DFT results

Compound & Space group & Method & E_above_hull [meV/atom] & Cohesive energy per atom [eV atom⁻¹] & Density of states at the Fermi level [per eV per atom] & Sommerfeld constant without mass enhancement [mJ/(mol K²)] & Density ρ [g/cm³] & Formation energy E$_f$ calculated with spin–orbit coupling (SOC) [eV atom⁻¹] \\
\hline
Fe$_2$Pt & C2/m, No. 12 & r2SCAN & 53 & 5.20 & 0.66 & 4.65 & 12.84 & -0.189 \\
BaSbSe3 & P21/c & r²SCAN+rVV10 & 106 & 3.68 & 0.06 & 0.65 & 5.43 & -1.055 \\